DFT results

| compound | symmetry | functional | result |
|---|---|---|---|
| zinc-blende GaN | - | r2SCAN+D4 | cell volume (8 atoms) 90.67 Å³ |
| hexagonal TiB2 | - | vdW-DF-cx | cell volume 25.44 Å³; number of formula units Z 1 |
| InHf3N5 | Cmcm | r2SCAN meta-GGA | cell volume 436.0 Å³; number of atoms in the cell 36 |
| FeCo2Ni3Pd2 | Pm | MACE-MPA-0 (machine-learned potential) | cell volume 99.36 Å³; number of formula units Z 1 |
| La2Rh3PdGe4 | P-4m2 | r2SCAN meta-GGA | cell volume 188.4 Å³; number of formula units Z 1 |
| LaTa2O6 | R32 | r2SCAN meta-GGA | cell volume (hexagonal axes, Z = 3) 370.4 Å³ |
| BaCN2 | I4/mcm | r2SCAN meta-GGA | cell volume (16 atoms) 261.3 Å³ |
| NaLiZnTe2 | P3m1 | PET-MAD-S 1.6 (machine-learned potential) | cell volume 129.9 Å³; number of formula units Z 1 |
| Au2ZnGeTe4 | I-4 | r2SCAN meta-GGA | cell volume 478.5 Å³; number of formula units Z 2 |
| MoB2 | P63/mmc | PET-OMat-S (machine-learned potential) | cell volume (Z = 4) 110.4 Å³ |
| SrCuSn4 | P2_1/m | r2SCAN meta-GGA | cell volume 314.6 Å³; number of formula units Z 2 |
| Ti2NbVW2Zn | I4mm | r2SCAN meta-GGA | cell volume 219.8 Å³; number of formula units Z 2; volume per atom 15.70 Å³ |
| LaSc2Zn | P4mm | AM05 | cell volume (Z = 1) 96.79 Å³; volume per atom 24.20 Å³ |
| Zn2Au2O3 | P2/c | r2SCAN meta-GGA | cell volume (56 atoms) 751.5 Å³ |
| SrPt2As2 | P2_1/c | r2SCAN meta-GGA | cell volume (20 atoms) 400.4 Å³; volume per atom 20.02 Å³ |
| α-GeTe | R3m | PET-OMAD-S (machine-learned potential) | cell volume (hexagonal axes) 156.6 Å³; number of atoms in the cell 6 |
| Al2B4N3As3 | Amm2 | rev-vdW-DF2 | cell volume (24 atoms) 362.3 Å³ |
| LiAlO2 | Cm | DFT (PBEsol) | cell volume 366.7 Å³; number of formula units Z 8 |
| SrCa(OH)2Cl2 | P3m1 | r2SCAN meta-GGA | cell volume 137.5 Å³; number of formula units Z 1 |
| strontium bromapatite (Sr5(PO4)3Br) | - | r2SCAN meta-GGA | cell volume (Z = 2) 623.3 Å³ |
| Hf4N | Pm-3m | PET-OMat-S (machine-learned potential) | cell volume (5 atoms) 91.34 Å³ |
| Ru9Ni | P-6m2 | DFT (PBEsol) | cell volume (Z = 1) 130.8 Å³ |
| Mo4InSe8 | F-43m | DFT (PBEsol) | cell volume 1078 Å³; number of atoms in the cell 52 |
| AgTaO3 | P4/mbm | r2SCAN meta-GGA | cell volume (10 atoms) 121.9 Å³ |